DFT results

Task: estimate the PBEsol result for LuCu2Si2 (space group I4/mmm).
Answer: density 8.027 g/cm³, mean distance to the nearest neighbour 2.453 Å, lattice constant a 3.864 Å, lattice constant c 9.926 Å and mean distance from the Lu site to its 16 nearest neighbours 3.055 Å
In the lab, it shows a = 3.907, c = 9.995 Å (ThCr2Si2 type, powder, 300 K, X-ray diffraction).

Q: What does r²SCAN give for Ni3Bi2S2 (space group R-3m, No. 166)?
A: The density is 8.68 g/cm³, the energy above competing phases is 58 meV/atom, the cohesive energy is 3.75 eV/atom and the states at Fermi level is 0.41 per eV per atom.
In the lab, Ni3Bi2S2 (parkerite, Pmc21) shows a density of 8.4 g/cm³.

Q: What does PBE give for KNiCrF6 (space group F-43m, No. 216)?
A: The density is 3.52 g/cm³, the energy above competing phases is 29 meV/atom and the cohesive energy is 4.24 eV/atom.

Q: What does r²SCAN give for beta-calcium borohydride (space group P42/m, No. 84)?
A: The density is 1.19 g/cm³, the energy above competing phases is 9 meV/atom and the cohesive energy is 3.41 eV/atom.
When Ca(BH4)2 (phase not stated) is measured, the density is 1.069 g/cm³.

Task: estimate the r2SCAN+U result for InCrO3 (space group R3c, No. 161).
Answer: density 6.48 g/cm³

Task: estimate the r2SCAN+rVV10 result for tin tetraiodide (space group P-43m, No. 215).
Answer: density 4.62 g/cm³, energy above competing phases 31 meV/atom and cohesive energy 2.23 eV/atom
When SnI4 (Pa-3) is measured, the cohesive energy is 1.91 eV per atom (heats of formation). When SnI4 (cubic, Pa-3) is measured, the density is 4.47 g/cm³ (293 K).

Task: estimate the r²SCAN result for TlPdTe (space group P213, No. 198).
Answer: density 9.58 g/cm³, energy above competing phases 80 meV/atom, cohesive energy 3.10 eV/atom and states at Fermi level 0.40 per eV per atom

Task: estimate the r2SCAN+rVV10 result for CsInBiSb (space group Pc, No. 7).
Answer: density 5.62 g/cm³ and cohesive energy 2.59 eV/atom

Q: What does r2SCAN+U give for Ca2Fe3O8 (space group P1, No. 1)?
A: The density is 4.05 g/cm³.

Q: What does r²SCAN give for neodymium orthophosphate (space group C222, No. 21)?
A: The density is 4.56 g/cm³ and the energy above competing phases is 49 meV/atom.
Measurements on NdPO4 (monazite, P21/c) find a density of 5.43 g/cm³ (natural mineral, calculated from cell).

Task: estimate the PBE result for cubic Laves phase LaRu2.
Answer: density 9.88 g/cm³, cohesive energy 6.00 eV/atom and states at Fermi level 1.30 per eV per atom

Q: What does r²SCAN give for MgPtSi (space group Pnma)?
A: The density is 8.56 g/cm³, the cohesive energy is 4.79 eV/atom and the states at Fermi level is 0.27 per eV per atom.

Task: estimate the r²SCAN result for HBO2 (space group Pna21).
Answer: density 2.67 g/cm³, energy above competing phases 68 meV/atom and cohesive energy 5.49 eV/atom
Measurements on HBO2 (cubic, P-43n) find a density of 2.486 g/cm³ (298 K).

Task: estimate the r2SCAN+U result for Rb2KMoF6 (space group Fm-3m, No. 225).
Answer: density 3.72 g/cm³ and energy above competing phases 12 meV/atom
As measured, it has a density of 3.92 g/cm³ (elpasolite, powder).

Q: What does optB86b-vdW give for Au4P2S6 (space group C2, No. 5)?
A: The density is 6.86 g/cm³ and the energy above competing phases is 43 meV/atom.

Task: estimate the r2SCAN+rVV10 result for CaMgP2Se6 (space group R3, No. 146).
Answer: density 3.92 g/cm³, energy above competing phases 28 meV/atom and cohesive energy 3.60 eV/atom

Q: What does r²SCAN give for LuTaN2 (space group R3m, No. 160)?
A: The density is 13.60 g/cm³ and the cohesive energy is 7.07 eV/atom.

Q: What does r2SCAN+rVV10 give for Rb3Mg2Br4F7 (space group I4/mmm, No. 139)?
A: The density is 3.89 g/cm³ and the cohesive energy is 3.75 eV/atom.

Q: What does r²SCAN give for BeGeP2 (space group I-42d)?
A: The density is 3.41 g/cm³, the energy above competing phases is -41 meV/atom and the cohesive energy is 3.95 eV/atom.

Task: estimate the r²SCAN result for Na3BaIO6 (space group C2).
Answer: density 3.92 g/cm³, energy above competing phases 202 meV/atom and cohesive energy 3.65 eV/atom

Task: estimate the PBE+D3(BJ) result for NbMo2VS8 (space group P-6m2, No. 187).
Answer: density 4.712 g/cm³, mean distance to the nearest neighbour 2.401 Å, lattice constant a 3.186 Å, lattice constant c 23.75 Å and mean distance from the V site to its 6 nearest neighbours 2.354 Å

Q: What does r²SCAN give for SbO(AsO4) (space group C2/c, No. 15)?
A: The density is 4.89 g/cm³, the energy above competing phases is 9 meV/atom and the cohesive energy is 4.18 eV/atom.

Q: What does r2SCAN+rVV10 give for silver niobium oxide (space group R3c, No. 161)?
A: The density is 6.82 g/cm³, the energy above competing phases is -6 meV/atom and the cohesive energy is 5.82 eV/atom.
Measurements on AgNbO3 (phase not stated) find a density of 6.8 g/cm³ (theoretical (X-ray) density).

Task: estimate the r2SCAN+rVV10 result for Li4CdP2 (space group P3m1, No. 156).
Answer: density 2.87 g/cm³ and cohesive energy 2.74 eV/atom

Q: What does PBEsol give for kieserite-type MgSeO4·H2O (space group C2/c)?
A: The density is 3.18 g/cm³.

Task: estimate the r²SCAN result for Mg2H(BH4)3 (space group C2).
Answer: density 0.58 g/cm³, energy above competing phases 11 meV/atom and cohesive energy 3.15 eV/atom

Task: estimate the r²SCAN result for TiNb8C8 (space group P-31m, No. 162).
Answer: density 7.38 g/cm³, energy above competing phases -5 meV/atom, cohesive energy 7.62 eV/atom and states at Fermi level 0.26 per eV per atom

Q: What does HSE06 give for Fe2O3 (space group P-3m1)?
A: The density is 4.94 g/cm³.
Experiment gives Fe2O3 (hematite, R-3c) a density of 5.2 g/cm³ (298 K).

Q: What does r2SCAN+rVV10 give for Cu3PdTe2I3 (space group P3m1)?
A: The density is 6.46 g/cm³, the energy above competing phases is 77 meV/atom and the cohesive energy is 3.08 eV/atom.

Q: What does r²SCAN give for ordered Ba0.5Ca0.5CO3 (space group R-3, No. 148)?
A: The density is 3.48 g/cm³, the energy above competing phases is 18 meV/atom and the cohesive energy is 6.07 eV/atom.
When Ba0.5Ca0.5CO3 (barytocalcite, P21/m) is measured, the density is 3.65 g/cm³.

Task: estimate the r²SCAN result for antiperovskite Ca3BiN (space group Pm-3m, No. 221).
Answer: density 4.89 g/cm³, energy above competing phases -124 meV/atom and cohesive energy 3.88 eV/atom

Task: estimate the r²SCAN result for Th3CTe (space group Cmcm).
Answer: density 10.37 g/cm³, energy above competing phases 76 meV/atom, cohesive energy 6.26 eV/atom and states at Fermi level 0.44 per eV per atom